Crystal, Space group, Method, Result
NaTl3Mn2Cl8, "P-3m1, No. 164", r2SCAN+U+rVV10, valence-band hole effective mass within the ab plane 2.9 m_0; mh* along c 9.6 m_0
Li2MnSnS4, "Pc, No. 7", r²SCAN, hole band mass in a direction inclined at 18° to [001] 3.2 m_0; hole effective mass at 18 degrees from the direction perpendicular to the bc plane 6.3 m_0; hole eff. mass (b direction) 7.0 m_0
(O2)PbF5, "P-1, No. 2", r2SCAN+rVV10, hole effective mass at 7° from [10−1] 9.2 m_0; hole effective mass at 21° from [101] 15 m_0; hole mass 9° off the (010) normal 38 m_0
PmAg2PuO6, "R-3, No. 148", r²SCAN, valence-band hole effective mass within the ab plane 8.4 m_0; mh* along c 8.6 m_0
Ag2PbHgBr6, "R3, No. 146", r2SCAN+rVV10, valence-band hole effective mass within the ab plane 1.4 m_0; mh* along c 1.0 m_0
BaAg2SnSe4, "Ama2, No. 40", r2SCAN+rVV10, effective hole mass parallel to a 0.41 m_0; mh* along c 2.5 m_0; hole eff. mass (b direction) 2.6 m_0
C13H14N2O2S, P21, r2SCAN+rVV10, hole eff. mass (b direction) 5.0 m_0; effective hole mass parallel to a 26 m_0
RbNaCu2F8, I-4, r²SCAN, valence-band hole effective mass within the ab plane 12 m_0; mh* along c 40 m_0
C22H26N4O2S2, P-1, r2SCAN+rVV10, mh at 8° to [100] 14 m_0
Na2AgUCl8, "P2/m, No. 10", r2SCAN+U, hole effective mass along [101] 1.2 m_0; hole eff. mass (b direction) 3.5 m_0
Cs2GeI2Br4, "I4/mmm, No. 139", r2SCAN+rVV10, valence-band hole effective mass within the ab plane 1.6 m_0; mh* along c 0.75 m_0
Li2Ba2PuO6, "R-3m, No. 166", r²SCAN, valence-band hole effective mass within the ab plane 2.7 m_0
TaCl4F, "I-4, No. 82", r2SCAN+rVV10, valence-band hole effective mass within the ab plane 31 m_0; mh* along c 37 m_0
Sm2ThS5, "Pnma, No. 62", r²SCAN, effective hole mass parallel to a 0.81 m_0; mh* along c 0.86 m_0; hole eff. mass (b direction) 1.9 m_0
C7H10AgClN2O4, "P-1, No. 2", r2SCAN+rVV10, hole eff. mass (b direction) 5.2 m_0; hole band mass in a direction inclined at 8° to [001] 14 m_0
K2CuAuBr6, "I4/mmm, No. 139", r2SCAN+rVV10, valence-band hole effective mass within the ab plane 0.20 m_0; mh* along c 0.66 m_0
MgI2·2H2O, "C2/m, No. 12", r2SCAN+rVV10, hole band mass in a direction inclined at 10° to [001] 0.65 m_0; hole effective mass at 10 degrees from the direction perpendicular to the bc plane 1.3 m_0; hole eff. mass (b direction) 24 m_0
Ba4SnAs4, "P42/nmc, No. 137", r2SCAN+rVV10, valence-band hole effective mass within the ab plane 0.70 m_0; mh* along c 4.7 m_0
Pb2OBrF, "Cmme, No. 67", r²SCAN, effective hole mass parallel to a 1.1 m_0; mh* along c 2.0 m_0; hole eff. mass (b direction) 2.8 m_0
C6H9Cl3N2O5Sn, "P-1, No. 2", r2SCAN+rVV10, effective hole mass parallel to a 32 m_0
Na3AlF7, P-1, r²SCAN, hole effective mass at 5° from [111] 4.5 m_0; hole effective mass at 11° from [01−1] 18 m_0; mh at 15° to [100] 38 m_0
BaAgP, "Cmcm, No. 63", r2SCAN+rVV10, mh* along c 0.10 m_0; effective hole mass parallel to a 0.33 m_0; hole eff. mass (b direction) 1.4 m_0
TlMgTiBr6, "Cc, No. 9", r2SCAN+U+rVV10, hole eff. mass (b direction) 4.7 m_0; mh at 16° to [100] 12 m_0; hole eff. mass (16° from ab-plane normal) 35 m_0
ZnTeO3, P21/c, r²SCAN, mh at 10° to [100] 1.1 m_0; hole eff. mass (10° from ab-plane normal) 2.3 m_0; hole eff. mass (b direction) 18 m_0